{"formula": "AmCe₅P₆", "sg": "C2/m", "xc": "r2SCAN+rVV10", "energy above hull (E_hull) [meV atom⁻¹]": 0.0, "cohesion energy [eV atom⁻¹]": 5.48, "D(E_F) [per eV per atom]": 1.69, "bare electronic specific heat coefficient γ [mJ/(mol K²)]": 47.9, "D_calc [g cm⁻³]": 6.20, "E_form (SOC) [eV atom⁻¹]": -1.685}
{"formula": "Al₇Zn₂La₃", "sg": "R-3m", "xc": "r2SCAN", "energy above hull (E_hull) [meV atom⁻¹]": 29, "cohesion energy [eV atom⁻¹]": 3.80, "D(E_F) [per eV per atom]": 0.27, "bare electronic specific heat coefficient γ [mJ/(mol K²)]": 7.6, "D_calc [g cm⁻³]": 4.94}
{"formula": "Ba4RhAu", "sg": "P21/c", "xc": "r2SCAN", "energy above hull (E_hull) [meV atom⁻¹]": 0.0, "cohesion energy [eV atom⁻¹]": 3.25, "D(E_F) [per eV per atom]": 0.39, "bare electronic specific heat coefficient γ [mJ/(mol K²)]": 5.58, "D_calc [g cm⁻³]": 5.25, "E_form (SOC) [eV atom⁻¹]": -0.410}
{"formula": "Ga₃Rh₂Mn", "sg": "P4/mmm", "xc": "r2SCAN", "energy above hull (E_hull) [meV atom⁻¹]": 50, "cohesion energy [eV atom⁻¹]": 4.30, "D(E_F) [per eV per atom]": 0.28, "bare electronic specific heat coefficient γ [mJ/(mol K²)]": 3.96, "D_calc [g cm⁻³]": 9.50}